## FeCo8 [I4/mmm]
MEAM (force field) results
unit cell volume: 201.1 Å³
number of formula units Z: 2

## monoclinic La2MnNiO6
SevenNet-0 (machine-learned potential) results
unit-cell volume (Z = 2): 240.8 Å³

## Ta6W [C2/m]
r²SCAN results
conventional cell volume: 248.7 Å³
number of formula units Z: 2

## Ca2SiAl [Cmcm]
r²SCAN results
unit cell volume (16 atoms): 372.0 Å³

## In2Ti2Al3Sb7 [R3m]
GGA-PBEsol results
unit cell volume (hexagonal axes, Z = 3): 1219 Å³
volume per atom: 29.02 Å³

## beta-KrF2
rVV10 results
volume of the unit cell: 117.4 Å³
number of atoms in the cell: 6

## Cs2HgSnS4 [C2]
r²SCAN results
cell volume V: 526.4 Å³
number of atoms in the cell: 16

## Hf3GeO8 [Pca21]
HSE results
conventional cell volume (48 atoms): 519.4 Å³
volume per atom: 10.82 Å³